Compound  Symmetry  Theory  Remark  Result
calcium hexafluoroplumbate(IV)  Fm-3m  DFT-r2SCAN  has imaginary modes  most imaginary phonon frequency -30 cm-1; highest phonon frequency 585 cm-1; highest longitudinal phonon frequency at gamma 584 cm-1
RbFeCl4  Pnma  r²SCAN+U+rVV10  has imaginary modes  most imaginary phonon frequency -24 cm-1; highest phonon frequency 415 cm-1; highest longitudinal phonon frequency at gamma 414 cm-1
post-perovskite iron sesquioxide  -  r²SCAN+U  has imaginary modes  most imaginary phonon frequency -91 cm-1; highest phonon frequency 653 cm-1
CuAuIn2Se4  I-42m  r²SCAN+rVV10  has imaginary modes  most imaginary phonon frequency -27 cm-1
Sc3IrC4  Immm  DFT-r2SCAN  has imaginary modes  most imaginary phonon frequency -73 cm-1; highest phonon frequency 1088 cm-1
Ag2AuVS4  I-42m  DFT-r2SCAN  has imaginary modes  most imaginary phonon frequency -16 cm-1
orthorhombic lanthanum orthotantalate  -  DFT-r2SCAN  has imaginary modes  most imaginary phonon frequency -23 cm-1; highest phonon frequency 901 cm-1; highest longitudinal phonon frequency at gamma 851 cm-1
TiPdSr2O6  I4/m  DFT-r2SCAN  has imaginary modes  most imaginary phonon frequency -25 cm-1; highest phonon frequency 814 cm-1
AgBiSnS4  Imma  r²SCAN+rVV10  has imaginary modes  most imaginary phonon frequency -15 cm-1; highest phonon frequency 322 cm-1
cubic cesium strontium chloride  Pm-3m  r²SCAN+rVV10  has imaginary modes  most imaginary phonon frequency -50 cm-1; highest phonon frequency 290 cm-1; highest longitudinal phonon frequency at gamma 290 cm-1
HfAgF5  Immm  DFT-r2SCAN  has imaginary modes  most imaginary phonon frequency -19 cm-1; highest phonon frequency 657 cm-1; highest longitudinal phonon frequency at gamma 623 cm-1
lanthanum gallium oxide  Imma  DFT-r2SCAN  has imaginary modes  most imaginary phonon frequency -47 cm-1; highest phonon frequency 718 cm-1